Calculated properties

We ran HSEsol on B2 YRh and found that its cell volume V (Z = 1) is 38.50 Å³ and its volume per atom is 19.25 Å³.
We ran rSCAN on CuPt-ordered Ga₂PAs and found that its cell volume V (hexagonal axes) is 260.4 Å³, its number of formula units Z is 3 and its volume per atom is 21.70 Å³.
When Zr₆GaBi (Pm3̄) is calculated with DFT-r2SCAN, the cell volume V (8 atoms) is 175.8 Å³.
We ran revTPSS on scheelite-type HfGeO₄ and found that its cell volume V (24 atoms) is 250.3 Å³.